At the r²SCAN level, monoclinic lanthanum copper oxide La3CuO5 (space group Pm) shows a magnetic moment of 0.00 μB per formula unit.